Calculated properties

## Sr4CoSbO8 in Cmmm, #65, at a temperature of 300 K
r2SCAN+U results
ω at 50% κph accumulation: 103 1/cm
ω at 90% κph accumulation: 345 1/cm